DFT results

When C₁₇H₂₃Cl₂N₃O₂Zn (space group P1, no. 1) is calculated with r2SCAN+rVV10, the elastic constant (C45) is 0.7 GPa, the elastic constant (C46) is -3.5 GPa and the elastic constant (C56) is 0.9 GPa.

When MnAl₂ (space group Cmmm, no. 65) is calculated with r2SCAN, the elastic constant (C44) is 80.6 GPa, the elastic constant (C55) is 90.6 GPa and the elastic constant (C66) is 78.5 GPa.

We ran r2SCAN on Mn₂CoGaN (space group C2/m, no. 12) and found that its elastic constant (C44) is 75.8 GPa, its elastic constant (C55) is 62.5 GPa, its elastic constant (C66) is 88.5 GPa, its elastic constant (C15) is 3.4 GPa, its elastic constant (C25) is -4.1 GPa and its elastic constant (C35) is 16.1 GPa.

We ran r2SCAN on VRh6Ir (space group P4/mmm) and found that its elastic constant (C11) is 534 GPa, its elastic constant (C12) is 132 GPa, its elastic constant (C13) is 211 GPa, its elastic constant (C33) is 451 GPa, its elastic constant (C44) is 197 GPa and its elastic constant (C66) is 124 GPa.